First-principles data

Tl$_5$PaTe$_4$ (thallium protactinium telluride) (space group C2/m)
functional: r2SCAN+rVV10
volume of the unit cell: 681.6 Å³
number of formula units Z: 2
volume per atom: 34.08 Å³

In3Ge2 (space group P-3m1)
functional: r²SCAN
volume of the unit cell (Z = 2): 268.8 Å³
volume per atom: 26.88 Å³

PuTl3 (space group Pm-3m)
functional: LDA
volume of the unit cell (4 atoms): 98.74 Å³
volume per atom: 24.68 Å³

AgCuF$_4$ (silver copper fluoride) (space group P2$_1$/c)
functional: PBE+D3(BJ)
volume of the unit cell: 157.9 Å³
number of formula units Z: 2
volume per atom: 13.16 Å³

Sn$_3$O$_4$ (tin oxide) (space group P2$_1$/c)
functional: r2SCAN+rVV10
volume of the unit cell (Z = 2): 226.0 Å³

intermetallic Ru$_2$Co$_2$Cu (space group I4mm)
functional: PET-OMat-S (machine-learned potential)
volume of the unit cell: 121.9 Å³
number of formula units Z: 2

GeHgNa$_2$SSe$_3$ (space group Cm)
functional: HSE06
volume of the unit cell: 418.7 Å³
number of atoms in the cell: 16
volume per atom: 26.17 Å³

MgCdZn$_4$S$_6$ (magnesium cadmium zinc sulfide) (space group Cm)
functional: r²SCAN
volume of the unit cell: 500.7 Å³
number of formula units Z: 2
volume per atom: 20.86 Å³

Hf$_2$S (hafnium sulfide) (space group P6$_3$/mmc)
functional: HSE12s+SOC
volume of the unit cell: 116.2 Å³
number of formula units Z: 2

BAlN2 (space group P4/mmm)
functional: PBEsol
volume of the unit cell (4 atoms): 27.95 Å³

BaSb$_2$ (barium antimonide) (space group P2$_1$/c)
functional: r²SCAN
volume of the unit cell: 700.6 Å³
number of atoms in the cell: 18
volume per atom: 38.92 Å³

NiO (space group Fm-3m)
functional: HSE06+D3
remark: D3 may have made this false
volume of the unit cell (8 atoms): 71.68 Å³
volume per atom: 8.960 Å³